Calculated properties

1. Ni9InSb2 (P4/mmm): PBEsol density of states within about 0.4 eV of the Fermi level 0.659 states/eV per atom